Computed values

[r2SCAN + spin-orbit coupling] HfCrAl5 in P4/mmm, #123: orbital moments (spins along c, Hf) = -0.005 μB
[r2SCAN + spin-orbit coupling] LiBiF6 in R-3, electrons: highest power factor over relaxation time (300 K) = 4.4 ×10¹⁰ W/(m K² s), highest power factor over relaxation time (600 K) = 11 ×10¹⁰ W/(m K² s), highest power factor over relaxation time (900 K) = 17 ×10¹⁰ W/(m K² s)
[r2SCAN] SrAg2GaAl in P4/nmm, #129: interband ε2 (3 eV) = 3.5, interband ε2 (5 eV) = 4.2
[r2SCAN+U] MnVO3 in Cmcm, #63: mean Bader charge (Mn) = 1.57 e, mean Bader charge (V) = 2.12 e, mean Bader charge (O) = -1.23 e
[r2SCAN+rVV10] Cs3LaBi2Te6 in C2/m, #12: field gradient Vzz (La) = 3.55 ×10²¹ V/m², field gradient's asymmetry (La) = 0.11, quadrupole coupling size (La) = 17.7 MHz, highest NQR line (La) = 3.79 MHz, field gradient Vzz (Bi) = -3.56 ×10²¹ V/m², field gradient's asymmetry (Bi) = 0.04
[r2SCAN] Ba2Y(CO3)2F3 in Pbcn, at 600 K: lattice thermal conductivity (a) = 1.0 W/(m K), lattice thermal conductivity (b) = 1.0 W/(m K), lattice thermal conductivity (c) = 1.0 W/(m K)
[HSE06 + spin-orbit coupling] SrLa2Se4 in I-42d, electrons: highest power factor over relaxation time (with a coefficient of at least 100 microvolt per K, 300 K) = 4.6 ×10¹⁰ W/(m K² s)
[G₀W₀@HSE06 with spin-orbit coupling] rock-salt HfC in Fm-3m: inversion energy by G0W0 (negative if inverted) = -1.73 eV, margin of the class by G0W0 = 0.46 eV
[r2SCAN] MnNiCu2Al2 in P4/mmm, #123: magnetic moment = 0.00 μB/atom
[HSE06] Pb8Zr5Ti3O24 in Pm, #6: calculated band gap with spin-orbit coupling = 3.35 eV
[r2SCAN] AgGa4AlS8 in P-42m, #111, on the lattice of AgGa4AlSe8 (remark: without LO-TO splitting): highest zone-center phonon = 420 cm-1
[r2SCAN+rVV10] Cs2Sn2O3 in I2_13, #199: energy above hull = 0.0 meV/atom, cohesive energy = 4.06 eV/atom, density = 5.18 g/cm³, formation energy with spin-orbit coupling = -1.621 eV/atom [lab value: Cs2Sn2O3 (orthorhombic, Pnma): density = 4.84 g/cm³]
[r2SCAN+rVV10] PbLa2S4 in I-42d, #122, (100)-oriented surface: surface energy = 0.67 J/m2
[LDA] NbCr3C4 in Pm-3m, #221 (remark: doubtful): formation energy = 0.02 eV/atom
[r2SCAN] YNi3AuB in P6/mmm, #191: mean phonon frequency (Y) = 135 cm-1, mean phonon frequency (Ni) = 197 cm-1, mean phonon frequency (Au) = 106 cm-1, mean phonon frequency (B) = 538 cm-1
[HSE06] MgInBr3 in Pnma: calculated band gap = 2.45 eV